Calculated properties

formula, space group, theory, density of states at the Fermi level [per eV per atom]
Y2Mn4Cu3C3, C2/c, r²SCAN, 0.52
URu2Al10, Cmcm, r²SCAN, 0.36